First-principles data

Crystal  Space group  Case  Functional  Result
Pb2HgSn3Se6  C2/m  -1% uniaxial strain along [010]  ωB97X  calculated VBM–CBM gap 4.3 eV
La<sub>3</sub>MoO<sub>6</sub> (lanthanum molybdenum oxide)  P2<sub>1</sub>/m, monoclinic  -  r2SCAN  ρ<sub>calc</sub> 5.94 g/cm³; ΔE vs. competing phases 74 meV/atom; atomization energy per atom 6.67 eV atom⁻¹
intermetallic La<sub>2</sub>Pt<sub>4</sub>CuSn<sub>3</sub>  P-4m2, tetragonal  -  r2SCAN  small-sphere absorption in water over the 400–700 nm range 21 μm²/μm³; small-sphere absorption in water over the 700–1350 nm range 7.3 μm²/μm³
yavapaiite-type BaGeP<sub>2</sub>O<sub>8</sub>  C2/m, monoclinic  -  r2SCAN  EFG tensor eigenvalue V<sub>zz</sub> for Ba -11.6 ×10²¹ V/m²; barium electric field gradient (EFG) asymmetry parameter 0.23; magnitude of C<sub>Q</sub>(Ba) 66.2 MHz; maximum barium nuclear quadrupole resonance (NQR) frequency 33.4 MHz; EFG tensor eigenvalue V<sub>zz</sub> for Ge -2.63 ×10²¹ V/m²; germanium electric field gradient (EFG) asymmetry parameter 0.55